DFT results

Ca3Mg7Ag2 (R-3m) by DFT (r2SCAN) → real part of the relative permittivity at 633 nm -14, imaginary part of the dielectric constant at a wavelength of 633 nm 5.5
CaAuZn2 (Cmcm) by DFT (r2SCAN) → smallest zinc–zinc separation d$_{min}$ 2.59 Å, nearest-neighbour bond length d(Au–Zn) 2.70 Å, nearest-neighbour bond length d(Ca–Au) 2.94 Å
In$_4$PdNi (I4/mcm, tetragonal) by DFT (r2SCAN) → R at λ = 450 nm 63 %, R at λ = 550 nm 55 %, R at λ = 633 nm 59 %, R at λ = 650 nm 60 %
C$_{18}$H$_{14}$O$_2$Se$_2$ (P-1, triclinic) by DFT (LDA) → calculated minimum vertical band gap 0.988 eV
beta-gallium sesquioxide (C2/m, monoclinic), ($\mathrm{Hf_{Ga}}$ + $\mathrm{Cl_{O}}$) complex by hybrid DFT (HSE06) → association energy for Fermi level at the host's own trapped hole's level (positive if bound) -0.89 eV, association energy for E$_F$ = E$_v$ + E$_g$/2 (positive if bound) -0.89 eV, association energy for n-type limit, E$_F$ = E$_c$ (positive if bound) -0.89 eV, association energy for neutral pair from neutral constituents (positive if bound) -0.89 eV
Ga$_2$InB$_2$Sb$_5$ (Cm, monoclinic), $\mathrm{Cu_{i}}^{×}$, 30-atom cell by DFT (PBEsol) → mean density of states in a window of roughly ±0.4 eV centred on E$_F$ 0.214 states/eV per atom
Ca2Zn2Ge (C2/m) by DFT (r2SCAN) → unscreened Drude ħω_p 2.83 eV, lowest bare plasma energy over all polarisations 1.92 eV, first (lowest) plasmon energy 12.46 eV, solar absorptance of an opaque sample 47 %, daylight transmission at 10 nm thickness 27 %, hyperbolic window width 0.00 eV
Pt$_4$RhY (Cmmm, orthorhombic) by DFT (r2SCAN) → yttrium 4d occupation number per atom 1.9, Y 4d-band center vs. E$_F$ (occupied states) -3.13 eV, platinum 5d occupation number per atom 8.9, Pt 5d-band center vs. E$_F$ (occupied states) -3.54 eV, rhodium 4d occupation number per atom 8.3, Rh 4d-band center vs. E$_F$ (occupied states) -2.55 eV
Ir$_2$CrMo (P4/mmm, tetragonal) by DFT (r2SCAN) → ε$_2$^inter(0.5 eV) 77, ε$_2$^inter(0.75 eV) 58, ε$_2$^inter(1 eV) 44, ε$_2$^inter(1.25 eV) 38, ε$_2$^inter(1.5 eV) 37, ε$_2$^inter(2 eV) 36
BiGeF5 (P1) by r2SCAN shifted to the HSE06 gap → long-wavelength index of refraction 1.72, ε$_∞$ 2.95, index of refraction at 589 nm 1.75, birefringence Δn at long wavelengths 0.026, 589 nm birefringence 0.029, reciprocal dispersive power 33
Cu$_4$SrP$_2$ (P4$_2$/mnm, tetragonal) by DFT (r2SCAN) → avg. Bader charge (Sr) 1.35 e, avg. Bader charge (Cu) 0.17 e, avg. Bader charge (P) -1.01 e
AgGeSiTe$_4$ (P4/nmm, tetragonal) by r2SCAN+rVV10 → density ρ 6.54 g/cm3, energy relative to competing phases 185 meV/atom, cohesion energy 3.04 eV/atom, density of states at the Fermi energy 0.56 per eV per atom